DFT results

HSE06 run on tetragonal Ag2MgSiTe4 (I-4) finished: computed band gap = 1.78 eV
HSE06 run on orthorhombic KEuVO4 (Cmcm) finished: computed band gap = 1.34 eV